With r2SCAN+U, we obtain for K3Mo4O12 (R-3, No. 148) a unit cell volume (hexagonal axes, 114 atoms) of 1866 Å³ and a volume per atom of 16.37 Å³.
Calculations on Co7Ag (Cm) with MACE-MPA-0 (machine-learned potential) yield a unit cell volume (Z = 2) of 189.3 Å³ and a volume per atom of 11.83 Å³.
With rev-vdW-DF2, we obtain for Hf3S2Se10Ti3 (Cm, No. 8) a unit cell volume of 821.8 Å³ and a number of formula units Z of 2.
Calculations on CdMg3O4 (P3m1, No. 156) with PET-OMat-S (machine-learned potential) yield a unit cell volume of 106.9 Å³ and a number of formula units Z of 1.